First-principles data

DFT-r2SCAN gives Ag3Ga7 (space group C2/m, #12) a real part of the dielectric function at 633 nm of -36 and an imaginary part of the dielectric function at 633 nm of 28. DFT-r2SCAN gives Hf3InP (space group Cmcm, #63) a real part of the dielectric function at 633 nm of 3.3 and an imaginary part of the dielectric function at 633 nm of 18. DFT-r2SCAN gives AgGa2 (space group P4/mmm) a real part of the dielectric function at 633 nm of -12 and an imaginary part of the dielectric function at 633 nm of 25. DFT-r2SCAN predicts that Ni2Zn3Sn2 (space group P63/mmc) has a real part of the dielectric function at 633 nm of -1.9 and an imaginary part of the dielectric function at 633 nm of 20. DFT-r2SCAN gives Al2RhRu (space group P4/mmm, #123) a real part of the dielectric function at 633 nm of -0.12 and an imaginary part of the dielectric function at 633 nm of 12. DFT-r2SCAN predicts that Zr2Rh3Pt3 (space group Pmmm) has a real part of the dielectric function at 633 nm of 14 and an imaginary part of the dielectric function at 633 nm of 23. DFT-r2SCAN gives GaIr3La3 (space group Cmcm, #63) a real part of the dielectric function at 633 nm of 0.51 and an imaginary part of the dielectric function at 633 nm of 17. DFT-r2SCAN gives Mo4PdZr9 (space group P6_3/mmc, #194) a real part of the dielectric function at 633 nm of -4.3 and an imaginary part of the dielectric function at 633 nm of 28. DFT-r2SCAN predicts that As2ScZr (space group R-3m, #166) has a real part of the dielectric function at 633 nm of 7.0 and an imaginary part of the dielectric function at 633 nm of 9.2. DFT-r2SCAN predicts that AsZnZr4 (space group P4/mcc, #124) has a real part of the dielectric function at 633 nm of 0.18 and an imaginary part of the dielectric function at 633 nm of 22. DFT-r2SCAN gives Sc4Rh2PdAu (space group R-3m) a real part of the dielectric function at 633 nm of -6.1 and an imaginary part of the dielectric function at 633 nm of 8.6. DFT-r2SCAN predicts that Au4Zr3 (space group I4/mmm, #139) has a real part of the dielectric function at 633 nm of 11 and an imaginary part of the dielectric function at 633 nm of 21.